Computed values

Within HSE06+D3, trigonal ordered In0.125Ga0.875Te0.25Se0.75 [P3m1] ((0001) plane strained biaxially by +0.8%) is found to have a unit-cell parameter a of 3.897 Å, a unit-cell edge length c of 33.46 Å, a crystallographic density Dx of 5.024 g/cc, a mean nearest-neighbour distance of 2.513 Å, a minimum first-shell coordination distance d_min of Ga of 2.446 Å and a maximum first-shell Ga–neighbour separation r_max of 2.615 Å.